First-principles data

| Crystal | Space group | Functional | Magnetic moment [μB/atom] |
|---|---|---|---|
| Al(NO3)3 | P-3c1 | DFT (r2SCAN) | 0.00 |
| CsNp2S5 | Immm | r2SCAN+rVV10 | 0.62 |
| MnPtF6 | R-3 | r2SCAN+U | 0.00 |
| LiAlO2 | I-42d | DFT (r2SCAN) | 0.00 |
| Ba3SrMg2Te2O12 | R3m | DFT (r2SCAN) | 0.00 |
| AuS3O9F3 | P21/c | HSE06+D3 | 0.00 |
| Ca2Fe5B4 | Fmmm | DFT (r2SCAN) | 0.37 |
| MoBe3Cd4Sn8P16 | I-4 | DFT (r2SCAN) | 0.00 |
| CsCrO2 | Fd-3m | DFT (PBEsol) | 0.75 |
| Mn15Ge5C4 | P4/m | DFT (r2SCAN) | 0.15 |
| KBa2SrTi2Ta2O12 | P63/mmc | DFT (r2SCAN) | 0.00 |
| Ni2PtAu | P4/mmm | DFT (r2SCAN) | 0.49 |
| CuCrO4 | C2/c | r2SCAN+U+rVV10 | 0.00 |
| Co5Ta2Si2O14 | P-1 | r2SCAN+U+rVV10 | 0.00 |
| CsVCl3 | P63/mmc | r2SCAN+U+rVV10 | 0.00 |
| Li4RuTcO6 | C2 | DFT (r2SCAN) | 0.00 |
| CuAl2O4 | Fd-3m | DFT (r2SCAN) | 0.00 |
| PbTi2O5 | Pmmn | DFT (r2SCAN) | 0.00 |
| Tl2UOF5 | I4mm | r2SCAN+rVV10 | 0.00 |
| Rb3NaCa2F9 | P-3m1 | DFT (r2SCAN) | 0.07 |
| Eu2H2BrCl | P4mm | DFT (r2SCAN) | 2.33 |
| MnCr2Se3S | Cm | DFT (r2SCAN) | 0.00 |
| NaOsF6 | C2 | optPBE-vdW | 0.38 |
| Mo2Te3Se | Pm | r2SCAN+rVV10 | 0.00 |
| MnNi5 | Cmmm | DFT (r2SCAN) | 1.14 |
| Ba3CaTi4O10 | I4/mmm | DFT (PBEsol) | 0.02 |
| CoNiPt2 | I4/mmm | DFT (r2SCAN) | 0.95 |
| Mo5Si2As | I4/mcm | DFT (r2SCAN) | 0.00 |
| CuMgSe3 | C2/c | DFT (r2SCAN) | 0.00 |
| Tl2CeP2S7 | P21/c | PBE0 | 0.08 |
| Ce2AgP2N | C2/m | DFT (r2SCAN) | 0.04 |
| PuHSe | P-6m2 | DFT (r2SCAN) | 1.67 |